DFT results

LDA run on Sn3C5 (tin carbide) (#215) finished: volume of the conventional unit cell (Z = 1) = 98.64 Å³
PBE run on Pb2CGe (#186) finished: conventional cell volume = 205.7 Å³, number of atoms in the cell = 8
r2SCAN run on Fe5B6 (iron boride) (#65) finished: unit cell volume = 173.1 Å³, number of atoms in the cell = 22
MACE-MPA-0 (machine-learned potential) run on CdPtF6 (cadmium platinum fluoride) (#163) finished: cell volume V (16 atoms) = 233.3 Å³
PET-MAD-S 1.6+D3(BJ) (machine-learned potential) run on GaTe (R3m) finished: cell volume V (hexagonal axes) = 363.0 Å³, number of atoms in the cell = 12, volume per atom = 30.25 Å³
r2SCAN run on filled skutterudite Fe4YP12 finished: unit cell volume = 466.8 Å³, number of formula units Z = 2
HSE06 run on Mg2InN (magnesium indium nitride) (#59) finished: conventional cell volume = 133.9 Å³, number of atoms in the cell = 8
PBEsol run on Fe2PdNiB2 (iron palladium nickel boride) (#8) finished: volume of the conventional unit cell = 227.3 Å³, number of atoms in the cell = 24, volume per atom = 9.472 Å³
PBEsol run on fcc elemental ruthenium finished: unit cell volume = 53.48 Å³, number of atoms in the cell = 4, volume per atom = 13.37 Å³
r2SCAN run on BaRuBe12 (Fm-3c) finished: volume of the conventional unit cell (Z = 8) = 1306 Å³
PBEsol run on rhombohedral lanthanum orthochromite finished: cell volume (hexagonal axes) = 341.0 Å³, number of formula units Z = 6
HSE06 run on Cr5O12 (Pbcn) finished: unit-cell volume = 819.4 Å³, number of formula units Z = 4